DFT results

compound	symmetry	method	entropy of lattice vibrations at 50 K [J/(mol K)]	entropy of lattice vibrations at 100 K [J/(mol K)]	entropy of lattice vibrations at 200 K [J/(mol K)]	entropy of lattice vibrations at 298 K [J/(mol K)]	entropy of lattice vibrations at 600 K [J/(mol K)]	entropy of lattice vibrations at 1000 K [J/(mol K)]	observed
triclinic strontium diselenite (SrSe2O5)	P-1	r²SCAN	20.8	63.2	137.6	195.2	315.2	412.0	-
gunningite (ZnSO4·H2O)	-	r²SCAN	9.9	36.9	90.9	135.9	242.1	337.5	standard entropy = 139 J/(mol K) for ZnSO4(H2O) (298 K)
hexagonal samarium oxide (Sm2O3)	P-3m1	r²SCAN	10.5	34.5	82.0	120.0	198.5	260.0	Sm2O3 (monoclinic B-type): standard entropy = 151 J/(mol K) (298.15 K)
monoclinic S2 Si1 Sr2 Te2	P2_1/m	r2SCAN+rVV10	43.4	107.8	200.2	261.8	378.7	466.2	-
α-zirconium (Zr)	-	r²SCAN	4.4	14.2	28.8	38.3	55.4	68.0	standard entropy = 9.18 cal/(mol K) (298 K)
Ca6Sn2NF	Fm-3m	r²SCAN	32	109	236	325	491	617	-
rhombohedral B6 Ba2 O12 Pb1	R-3c	r²SCAN	50	141	288	403	666	901	-
triclinic Ba1 F2 O7 Si2 Y2	P-1	r²SCAN	18	69	178	269	470	638	-
orthorhombic K2CrCl5·H2O	Pnma	r2SCAN+U	47	125	246	331	495	623	-
monoclinic Cr1 P1 S1 Se3	C2/m	r2SCAN+rVV10	22.8	63.6	133.2	184.2	282.0	357.0	-
orthorhombic Ir1 La3	Pnma	r²SCAN	50.4	106.0	171.2	210.4	279.6	330.8	-
monoclinic calcium carbide-III (CaC2)	-	r²SCAN	3.6	16.5	45.6	68.1	112.2	147.3	CaC2 (tetragonal, I4/mmm): standard entropy = 70 J/(mol K)
defect antifluorite Li6CoO4	-	r2SCAN+U	3	22	88	157	317	450	-
NiMnFeS3	P21/m	r2SCAN+rVV10	16.2	52.2	122.4	174.0	273.0	348.6	-
tetragonal Al8 Fe4 Hf1	I4/mmm	r²SCAN	14	66	196	302	512	673	-
tetragonal Au3 Cs5 H1	I4/mcm	r²SCAN	193.5	322.2	460.8	544.5	696.6	810.0	-
monoclinic C2 Gd1 K1 O6	C2/c	r²SCAN	21	69	150	210	339	452	-
orthorhombic In2 O5 Si1	Pnnm	r²SCAN	10.4	38.4	96.8	147.2	261.6	356.8	-
tetragonal Bi2 Cl1 Dy1 O4	P4/mmm	r²SCAN	24.0	72.8	156.0	219.2	346.4	445.6	-
Dy2OS2	Pnma	r²SCAN	14.5	46.0	102.0	144.0	225.5	288.0	-
tetragonal As1 Cr1 Mn1 O6	P4_2nm	r2SCAN+U	1.8	16.2	65.7	117.9	243.9	350.1	-
tetragonal As2 Be1 Ge1	I-42d	r²SCAN	8.4	30.4	71.6	103.2	166.8	216.4	-
cubic ordered AlSb0.75As0.25	P-43m	r2SCAN+rVV10	7.8	21.4	44.8	61.8	94.8	119.8	-
monoclinic K3 Mo2 Na1 O8	C2/c	r²SCAN	53	146	293	398	609	780	-
beta-tellurium monoiodide (TeI)	C2/m	r2SCAN+rVV10	25.4	51.8	84.0	103.4	137.8	163.4	TeI (α, P-1): standard entropy = 101 J/(mol K) (298 K, e.m.f. of galvanic cells)
hexagonal ruthenium (Ru)	P6_3/mmc	r²SCAN	1.6	8.5	21.7	30.7	47.6	60.2	Ru (close-packed hexagonal, P63/mmc): standard entropy = 6.82 cal/(mol K)
Ba3Sc2Bi4	C2/m	r2SCAN+rVV10	101.7	215.1	355.5	441.9	596.7	711.0	-
Cr(PO4)F	C2/c	r2SCAN+U	5.6	22.4	66.5	107.1	203.0	284.9	-
rhombohedral As6 O24 Sr1 Ti4	R-3	r²SCAN	56	178	438	662	1162	1578	-
monoclinic H3 K1 Li2 O3	P2_1/m	r2SCAN+rVV10	9.0	35.1	90.0	138.6	250.2	345.6	-
hexagonal C6 F1 Li3 N6 O6 Sr2	P6_3/m	r²SCAN	22	86	228	350	638	902	-
defect chalcopyrite cadmium gallium selenide (CdGa2Se4)	I-4	r2SCAN+rVV10	39.2	101.5	197.4	261.8	380.1	468.3	-